{"formula": "BaGa2Te4", "sg": "I422", "xc": "r2SCAN+rVV10", "volume [Å³ per atom]": 34.8}
{"formula": "Fr2KCeF6", "sg": "Fm-3m", "xc": "r2SCAN+U shifted to the HSE06 gap", "onset of direct absorption at 10 per μm [eV]": 5.37, "direct absorption at 589 nm [per μm]": 0.00, "efficiency of an ideal solar cell 0.5 μm thick by direct absorption [%]": 0.0}